Computed values

| crystal | symmetry | case | theory | remark | result |
|---|---|---|---|---|---|
| ZrMnSb2 | P-3m1 | 121Sb Mössbauer spectrum | r²SCAN | - | Sb Mössbauer isomer shift with respect to InSb 1.03 mm/s; nuclear quadrupole coupling constant of antimony -0.81 mm/s; electric field gradient (EFG) Vzz at antimony nuclei 1.84 ×10²¹ V/m²; antimony electric field gradient (EFG) asymmetry parameter 0.00 |
| monolayer arsenene on Au(100) | - | - | r²SCAN+rVV10 with HSE06 band edges | this method failed a lab check: a barrier's change between two contacts, against spectra | electron Schottky barrier 0.729 eV; hole Schottky barrier 1.38 eV |
| La6CrSn2S14 | P1, no. 1 | - | r²SCAN | - | electron effective mass mn* (density of states) 4.6 mₑ; conduction-band effective DOS at room temperature 2.5e+20 cm⁻³; separation between the lowest conduction band and the next one of the same spin 0.04 eV; effective hole mass for density of states calculations 12 mₑ; effective density of states at the valence band edge at room temperature 1.1e+21 cm⁻³; energy separation to the next valence band of the same spin 1.06 eV |
| ZnSiAs2(100)/CuBr(100) heterojunction, fit 2 | - | - | r²SCAN+rVV10 | this method missed its lab check | valence band offset Ev(ZnSiAs2) − Ev(CuBr) -0.65 eV; conduction band offset Ec(ZnSiAs2) − Ec(CuBr) -0.19 eV |